DFT results

With r²SCAN+rVV10, we obtain for La2AsTe [R-3m] a formation energy of -1.91 eV/atom.
With DFT (r2SCAN), we obtain for Mo₃Ag₂Si₅ [P4/nmm, #129] a formation energy of -0.33 eV/atom.
With DFT (r2SCAN), we obtain for Ta₄NiP [P4/mcc, #124] a formation energy of -0.50 eV/atom.
Calculations on a random alloy of CaAu0.5Cu0.5In2 [Cmcm] with DFT (r2SCAN) yield a formation energy of -0.52 eV/atom.
Calculations on B₇PAs₂Sb₄ [R3m, #160] with DFT (PBEsol) yield a formation energy of 0.24 eV/atom.
Calculations on AgAl₅O₈ [F4̄3m, #216] with r²SCAN+rVV10 yield a formation energy of -2.82 eV/atom.
Calculations on C₄H₅BrClN₃ [P1̄, #2] with rVV10 yield a formation energy of -0.23 eV/atom.
Calculations on HfPdCuIn [F4̄3m, #216] with DFT (r2SCAN) yield a formation energy of -0.49 eV/atom.
Calculations on AuInGeSe₄ [I4̄, #82] with MS0 (remark: doubtful: it includes the strain energy of another functional's geometry) yield a formation energy of -0.28 eV/atom.
With DFT (r2SCAN), we obtain for Hf₃Al₂ [P4₂/mnm, #136] a formation energy of -0.38 eV/atom.
With vdW-DF2, we obtain for YRu₂GaC [Cmcm, #63] (remark: doubtful: it includes the strain energy of another functional's geometry) a formation energy of -0.33 eV/atom.
With DFT (r2SCAN), we obtain for In3Al2Ga2Sb2As5 [Cm] a formation energy of -0.36 eV/atom.